Computed values

FeV3 (space group P4/mmm, No. 123)
functional: r2SCAN meta-GGA
interband contribution to ε2 at 3 eV: 22
interband contribution to ε2 at 5 eV: 10

HfSnZr2 (space group P4/mmm, No. 123)
functional: r2SCAN meta-GGA
elastic stiffness C11: 134 GPa
elastic stiffness C12: 90.3 GPa
elastic stiffness C13: 99.3 GPa
elastic stiffness C33: 138 GPa
elastic stiffness C44: 80.3 GPa
elastic stiffness C66: 77.9 GPa

tavorite-type FeHO5S (space group C2/c, No. 15)
functional: r²SCAN+U
hull distance: 0.0 meV/atom
density: 3.29 g cm⁻³

CaLa2Pd4Sb3 (space group P-4m2, No. 115)
functional: r2SCAN meta-GGA
ρ × λ (worst axis): 57.4 ×10⁻¹⁶ Ω m²

BrCl3I2Rb6 (space group C2/m, No. 12)
functional: r²SCAN+rVV10
b-axis hole effective mass: 0.97 m_e
hole effective mass at 6° from the normal to the ab plane: 39 m_e

alpha′-Ag3In (space group Pm-3m), +1% uniaxial strain along [111]
functional: HSE06 hybrid DFT
remark: doubtful: the k-mesh, or the interpolation on it, may be too coarse
frequency of the lowest Γ-point optical mode (negative values denote imaginary frequencies): 89.20 1/cm

AuPt2Zn8 (space group Immm, No. 71)
functional: r2SCAN meta-GGA
mean Pt Bader volume: 21.1 Å^3
mean Au Bader volume: 21.1 Å^3
mean Zn Bader volume: 12.7 Å^3

Al11InO17 (space group P63/mmc, No. 194), holes
functional: HSE06 + spin-orbit coupling
600 K Seebeck coefficient when doped to 1e+18 carriers per cubic centimeter: 753 uV/K
600 K Seebeck coefficient when doped to 1e+19 carriers per cubic centimeter: 554 uV/K
600 K Seebeck coefficient when doped to 1e+20 carriers per cubic centimeter: 355 uV/K
600 K Seebeck coefficient when doped to 1e+21 carriers per cubic centimeter: 152 uV/K